Simulation summary

Formula, Symmetry, Case, Method, Remark, Highest phonon wavenumber at q = 0 (without LO–TO splitting) [cm-1]
La2OSe2, "P21/c, no. 14", -, DFT-r2SCAN, without LO-TO splitting, 413
Mg3Cd2ZnTe6, "P-4m2, no. 115", -, PET-OMAD-S (machine-learned potential), without LO-TO splitting, 282
HfNbCSn, P-3m1, -, DFT-PBEsol, without LO-TO splitting, 634
CsRbGeCl4, "I4mm, no. 107", "ε_[110] = +2%, uniaxial", DFT-r2SCAN, without LO-TO splitting, 210